DFT results

Within hybrid DFT (HSE06), Be₂K₂Si₃O₉ (space group P2₁/c) is found to have a calculated least direct gap of 6.71 eV.

Zn₆PtRhSr₂ (space group Fm-3m) was studied in DFT (r2SCAN), where its plasma frequency equals 3.72 eV, its rms Fermi velocity equals 6.29 ×10⁵ m/s and its resistivity times mean free path equals 24.8 ×10⁻¹⁶ Ω m².

Mg on Al's site in AgCd2AlO4 (space group I-42m) (in equilibrium with the phases into which the crystal would decompose) was studied in r2SCAN with HSE06 band edges (remark: further charges may be stable), where its formation energy with Fermi level at valence band top (charge 0) equals 1.95 eV and its formation energy with Fermi level at valence band top (charge -1) equals 2.90 eV.

Within DFT (r2SCAN), Tl₅Th₃ (space group Cmcm) (remark: metallic, and in good metals electrons carry most of the heat) is found to have a bulk over shear modulus of 2.57, a longitudinal sound speed of 3.04 km/s, a transverse sound speed of 1.54 km/s, a mean sound speed of 1.73 km/s, a Debye temperature of 168 K and a minimum lattice thermal conductivity of 0.37 W/(m K).